DFT results

Task: estimate the r²SCAN result for SrCaGaGeN (P21/m).
Answer: energy above hull (E_hull) 0.0 meV/atom, cohesion energy 3.92 eV/atom and calculated density 4.33 g/cm³